First-principles data

Hg5Zn2S7 [I-4m2] by PBEsol -> cell volume 656.3 Å³, number of formula units Z 2
Ti5Nb4Pt6B18 [P-3m1] by r²SCAN -> unit cell volume (33 atoms) 338.9 Å³, volume per atom 10.27 Å³
Ge2Hf3SiN8 [Pm] by PET-OMAD-S (machine-learned potential) -> volume of the conventional unit cell 196.3 Å³, number of atoms in the cell 14
magnesium germanium nitride (MgGeN2) [R-3m] by PET-OMat-S+D3(BJ) (machine-learned potential) -> volume of the conventional unit cell (hexagonal axes, 12 atoms) 113.0 Å³
K2NiF4-type Sr2MoO4 by PBEsol -> unit cell volume (14 atoms) 193.3 Å³
PbCuO2 [Imma] by r²SCAN -> volume of the conventional unit cell (Z = 4) 226.6 Å³
cubic Sc2O3 [Ia-3] by r²SCAN -> conventional cell volume (Z = 16) 951.2 Å³
VRh [Cmmm] by PET-OMat-S (machine-learned potential) -> unit cell volume (Z = 4) 109.5 Å³, volume per atom 13.68 Å³
ZrTaN [P4/nmm] by r²SCAN -> cell volume V 86.76 Å³, number of atoms in the cell 6
Pd4BiAs [C2/c] by r²SCAN -> conventional cell volume 422.4 Å³, number of formula units Z 4
Hg9Al2Ge4F24 [P-3] by r²SCAN+rVV10 -> volume of the unit cell 559.6 Å³, number of atoms in the cell 39
CaBi2O6 [P-31m] by PBEsol -> unit cell volume 132.7 Å³, number of formula units Z 1
strontium zinc oxide (SrZnO2) [R-3m] by r²SCAN+D3(BJ) -> unit-cell volume (hexagonal axes, Z = 3) 222.2 Å³
Ca2YInSe5 [Cmc21] by MACE-MPA-0 (machine-learned potential) -> volume of the unit cell 958.1 Å³, number of formula units Z 4
TiV2O7 [Pa-3] by r²SCAN+U -> unit cell volume 630.8 Å³, number of atoms in the cell 40
HfSnS3 [Pnma] by HSE06+D3 -> cell volume V 448.6 Å³, number of atoms in the cell 20
2H-germanium carbide by PBEsol -> unit-cell volume (Z = 2) 47.47 Å³
NiAg3 [I4/mmm] by r²SCAN -> volume of the conventional unit cell (Z = 2) 124.2 Å³
In4AlGaP2As4 [P1] by SevenNet-l3i5 (machine-learned potential) -> unit cell volume 318.4 Å³, number of formula units Z 1
beta-NbPt3 by PET-OMATPES (a learned potential that was trained on r²SCAN), at its own relaxed structure and not DFT's -> cell volume 252.2 Å³, number of formula units Z 4
Ca2Ni2Ga3 [C2/m] by r²SCAN -> unit cell volume (14 atoms) 254.8 Å³
BaNi3Ag2 [P6/mmm] by HSE06 (remark: doubtful: a missing or small moment may come from starting with too little spin, or none) -> cell volume V (Z = 1) 108.0 Å³
Sc5Hf5C2N8 [Cmmm] by r²SCAN -> volume of the conventional unit cell 466.0 Å³, number of formula units Z 2
ReSi23O48 [P1] by r²SCAN -> volume of the unit cell 1684 Å³, number of atoms in the cell 72
Sr2RhCu2 [Immm] by r²SCAN -> volume of the unit cell 220.6 Å³, number of atoms in the cell 10
WCo2GeSi2 [P4mm] by HISS -> conventional cell volume (Z = 1) 70.30 Å³, volume per atom 11.72 Å³
LaCoGe [P4/nmm] by r²SCAN+rVV10 -> conventional cell volume 124.4 Å³, number of formula units Z 2
TiV2Rh9 [P-3m1] by MACE-MPA-0 (machine-learned potential) -> unit cell volume (12 atoms) 168.9 Å³
TaNiB2 [Pnma] by r²SCAN -> unit cell volume (Z = 4) 151.5 Å³, volume per atom 9.470 Å³
GaAlP2 [P3m1] by PBE+D3 -> volume of the conventional unit cell 82.53 Å³, number of atoms in the cell 4
Sr4Al2O6(O2) [P1] by r²SCAN -> unit cell volume (Z = 1) 215.9 Å³
PbCdSnTe3 [P3m1] by PET-OMAD-S (machine-learned potential) -> conventional cell volume (6 atoms) 181.8 Å³